Calculated properties

According to DFT-PBEsol, rock salt ZnO (space group Fm-3m) has a volume of the unit cell (Z = 4) of 78.08 Å³.